DFT results

r2SCAN+rVV10 predicts that KPrTe2(10-14) on a Ca2Sn(100) substrate has a separation work of 0.80 J m-2, a shortest interatomic distance across the interface of 2.97 Å and an interface dipole of 0.62 eV.